rock-salt strontium oxide (No. 225), start: r²SCAN | GW (G0W0 from r2SCAN) | theoretical band gap 5.62 eV [lab value: band gap = 5.8 eV]
Ca3Ni4Ga4 (I-43m) | r2SCAN | resistivity at 300 K 35.0 μΩ cm